Simulation summary

- Hf2S (P63/mmc, no. 194), boron dopant on a sulfur site, 1 out of 8: DFT-PBEsol density of states within about 0.4 eV of the Fermi level 0.488 states/eV per atom